We ran DFT (r2SCAN) on scandium hafnium nitride (Sc<sub>4</sub>HfN<sub>4</sub>) (R-3m, no. 166) and found that its electron-phonon resistivity at 300 K is 28.0 μΩ cm. We ran DFT (r2SCAN) on LaPd2Al2 (P4/nmm) and found that its electron-phonon resistivity at 300 K is 52.8 μΩ cm. We ran DFT (r2SCAN) on Sr2Zn3 (P-3m1) and found that its electron-phonon resistivity at 300 K is 23.9 μΩ cm. We ran DFT (PBEsol) on C15 titanium diberyllide and found that its electron-phonon resistivity at 300 K is 36.0 μΩ cm. When Ge2PrRu2 (I4/mmm) is calculated with DFT (r2SCAN), the electron-phonon resistivity at 300 K is 17.0 μΩ cm. We ran DFT (PBEsol) on intermetallic TiMoCu (P4/nmm, no. 129) (+1.5% (100) biaxial strain, out-of-plane dimension fixed) and found that its electron-phonon resistivity at 300 K is 13.7 μΩ cm. We ran DFT (PBEsol) on MnPd4 (I4/m) and found that its electron-phonon resistivity at 300 K is 26.0 μΩ cm. We ran DFT (r2SCAN) on Ni2AgSn (P63/mmc) and found that its electron-phonon resistivity at 300 K is 9.7 μΩ cm.